Calculated properties

formula & space group & case & method & cleavage energy [J m⁻²] \\
\hline
BiSb3Se3Te3 & Cm & sheet, 2 layers & PET-OMat-S+D3(BJ) (machine-learned potential) & 0.4 \\